First-principles data

1T-PdS2 [P-3m1]
functional: r²SCAN+rVV10
lowest optical phonon at the zone centre (negative if imaginary): 258.3 cm⁻¹

FeV₂ [Fmmm, orthorhombic]
functional: DFT-PBEsol
lowest optical phonon at the zone centre (negative if imaginary): 163.8 cm⁻¹

GeMoO₂ [R3̄m, rhombohedral], -3% [112̄0] uniaxial strain, lateral dimensions fixed
functional: DFT-r2SCAN
lowest optical phonon at the zone centre (negative if imaginary): 81.12 cm⁻¹

CaScZn₄ [Pmmm, orthorhombic], +2% (001) biaxial strain
functional: DFT-r2SCAN
lowest optical phonon at the zone centre (negative if imaginary): 86.24 cm⁻¹

Co₂GaLiS₄ [I4̄2m, tetragonal]
functional: DFT-PBEsol
lowest optical phonon at the zone centre (negative if imaginary): 116.4 cm⁻¹

I₄InNaRb₂ [P2/m, monoclinic], +1.5% (100) biaxial strain
functional: DFT-PBEsol
lowest optical phonon at the zone centre (negative if imaginary): 21.64 cm⁻¹
mean electronic relative permittivity: 3.744
long-wavelength refractive index (mean over directions): 1.935

Cl₆InSc [C2, monoclinic]
functional: PET-OMat-S+D3(BJ) (machine-learned potential)
lowest optical phonon at the zone centre (negative if imaginary): 71.28 cm⁻¹

Br₃ClHf₂S₄ [P1, triclinic]
functional: rVV10
lowest optical phonon at the zone centre (negative if imaginary): 69.67 cm⁻¹

S₂Se₂SnZn₃ [Cmmm, orthorhombic]
functional: DFT-HSE06
lowest optical phonon at the zone centre (negative if imaginary): -114.5 cm⁻¹

Pt₂Ta [Immm, orthorhombic], at 6 GPa
functional: DFT-HSE06
lowest optical phonon at the zone centre (negative if imaginary): 115.6 cm⁻¹

InGaP2 [R3m]
functional: DFT-PBEsol
lowest optical phonon at the zone centre (negative if imaginary): 45.49 cm⁻¹

Ge₂PbTe₃ [Cm, monoclinic], -2% (001) biaxial strain
functional: DFT-r2SCAN
lowest optical phonon at the zone centre (negative if imaginary): 42.06 cm⁻¹